DFT results

According to r2SCAN+SOC, CuSr2Zn (space group R3m) has a conventional cell volume (hexagonal axes, Z = 3) of 393.4 Å³.